monoclinic Ta2VS6 [C2/m, no. 12] | r2SCAN+rVV10 | largest on-site spin moment (sphere-integrated): 1.76 μB
monoclinic InB3O6 [C2, no. 5], conduction electrons | HSE06+SOC | thermopower S with 1e+18 carriers/cm³ at 300 K: -430 μV K⁻¹ | thermopower S with 1e+19 carriers/cm³ at 300 K: -237 μV K⁻¹ | thermopower S with 1e+20 carriers/cm³ at 300 K: -82 μV K⁻¹
NiRhPd [I4mm] | r²SCAN | lightness (L*): 89 | colour parameter a*: -2 | b*: 4 | C*_ab: 5
cubic CrAl7 [Fm-3m, no. 225] | r²SCAN | E_f: -0.06 eV atom⁻¹ [experimental value: CrAl7 (θ, C2/m): formation enthalpy -107 kJ/mol]
tetragonal Mo2Si3 [I4/mmm, no. 139] | PBEsol | theoretical density: 6.80 g/cm3 | energy relative to competing phases: 172 meV per atom | total DOS at the Fermi energy: 0.70 per eV per atom
monoclinic NaGe2O2(AsO4) [C2/c, no. 15] | r2SCAN shifted to the HSE06 gap | static refractive index n(0): 1.82 | electronic part of the relative permittivity (ε_el): 3.33 | n(589 nm): 1.86 | long-wavelength Δn: 0.131 | optical anisotropy Δn (589 nm): 0.145 | Abbe coefficient: 35
monoclinic C18H20N2O6S2 [C2, no. 5] | r2SCAN+rVV10 | E above hull: 233 meV per atom | E_coh: 4.80 eV atom⁻¹ | theoretical density: 1.56 g/cm3
Rb5KTe3 [C2/c] | r2SCAN+rVV10 | V_zz(K): -0.087 ×10²¹ V/m² | K quadrupolar asymmetry parameter η_Q: 0.04 | unsigned quadrupole coupling constant (QCC) of K: 0.126 MHz | K NQR frequency ν_NQR (highest line): 0.063 MHz